| formula | space group | case | theory | remark | result |
|---|---|---|---|---|---|
| CaKI2Br | Cmcm, no. 63 | - | r²SCAN | - | directionally averaged hole effective mass (harmonic mean) 1.092 m_0; largest normal-mode wavenumber at the simulation cell's Brillouin-zone center 198.7 cm⁻¹; energy relative to the composition-weighted average of KCaBr3 and KCaI3 in their Cmcm forms -3.052 meV atom⁻¹ |
| CaBiSbO4 | C2/m | 2 + 2 superlattice | AM05 | doubtful | directionally averaged hole effective mass (harmonic mean) 3.031 m_0 |
| GeTiO3 | P4mm, no. 99 | - | SCAN | - | directionally averaged hole effective mass (harmonic mean) 0.649 m_0 |
| Bi2Se2ICl | Pmn21, no. 31 | - | GGA-PBEsol | - | directionally averaged hole effective mass (harmonic mean) 1.010 m_0 |